First-principles data

crystal, space group, theory, result
Sc₈Ga₂Al, "Immm, #71", r2SCAN meta-GGA, ρλ along the worst axis 74.4 ×10⁻¹⁶ Ω m²
ytterbium rhodium silicide (YbRh₂Si₂), "I4/mmm, #139", r2SCAN meta-GGA, ρλ along the worst axis 18.1 ×10⁻¹⁶ Ω m²; transport spin polarization Pt 38 %
La12ScAl3, P4/mmm, r2SCAN meta-GGA, ρλ along the worst axis 21.2 ×10⁻¹⁶ Ω m²
NbZn, "P4/mmm, #123", r2SCAN meta-GGA, ρλ along the worst axis 23.9 ×10⁻¹⁶ Ω m²
Ca₂CeN₂, "R-3m, #166", r2SCAN+rVV10, ρλ along the worst axis 166 ×10⁻¹⁶ Ω m²; transport spin polarization Pt -7 %
Mn₄Ni₄GeSi₃, "Pm, #6", r2SCAN meta-GGA, ρλ along the worst axis 28.4 ×10⁻¹⁶ Ω m²; transport spin polarization Pt 76 %
V2IrC, R3m, r2SCAN meta-GGA, ρλ along the worst axis 22.4 ×10⁻¹⁶ Ω m²
Mg₄IrPt₂, "R-3m, #166", r2SCAN meta-GGA, ρλ along the worst axis 19.4 ×10⁻¹⁶ Ω m²
Hf₂ZrPd₉, "P4/mmm, #123", r2SCAN meta-GGA, ρλ along the worst axis 60.0 ×10⁻¹⁶ Ω m²
V₄P₂N, "Pbam, #55", r2SCAN meta-GGA, ρλ along the worst axis 19.8 ×10⁻¹⁶ Ω m²
HfTi₂Sn, "Cmcm, #63", r2SCAN meta-GGA, ρλ along the worst axis 76.2 ×10⁻¹⁶ Ω m²
Na₂HgPb, "Cmcm, #63", r2SCAN meta-GGA, ρλ along the worst axis 176 ×10⁻¹⁶ Ω m²
Sc₂Co₄Ga₃, "C2/m, #12", r2SCAN meta-GGA, ρλ along the worst axis 58.0 ×10⁻¹⁶ Ω m²
LaMgAu4Sn2, R-3m, r2SCAN meta-GGA, ρλ along the worst axis 27.0 ×10⁻¹⁶ Ω m²
ZrIrAl, Amm2, r2SCAN meta-GGA, ρλ along the worst axis 21.9 ×10⁻¹⁶ Ω m²
Y₆NS₅, "C2/m, #12", r2SCAN meta-GGA, ρλ along the worst axis 23.4 ×10⁻¹⁶ Ω m²
Sc₃ZnC₂, "P6₃/mmc, #194", r2SCAN meta-GGA, ρλ along the worst axis 43.9 ×10⁻¹⁶ Ω m²; transport spin polarization Pt -6 %
Pd₂TiAl, "P4/mmm, #123", r2SCAN meta-GGA, ρλ along the worst axis 15.9 ×10⁻¹⁶ Ω m²
LaRh₂GaSi, "I4mm, #107", r2SCAN meta-GGA, ρλ along the worst axis 22.3 ×10⁻¹⁶ Ω m²
Y₂ZrIr₃, "P6₃/mmc, #194", r2SCAN meta-GGA, ρλ along the worst axis 31.1 ×10⁻¹⁶ Ω m²
LiCe₂O₂S₂, "C2/m, #12", r2SCAN meta-GGA, ρλ along the worst axis 790 ×10⁻¹⁶ Ω m²; transport spin polarization Pt 100 %
Ca5Pt3, I4/mcm, r2SCAN meta-GGA, ρλ along the worst axis 37.2 ×10⁻¹⁶ Ω m²
Cu₆AgGa, "P-6m2, #187", r2SCAN meta-GGA, ρλ along the worst axis 11.8 ×10⁻¹⁶ Ω m²
Na₂MnInSe₄, "P2/m, #10", r2SCAN meta-GGA, ρλ along the worst axis 153 ×10⁻¹⁶ Ω m²; transport spin polarization Pt 100 %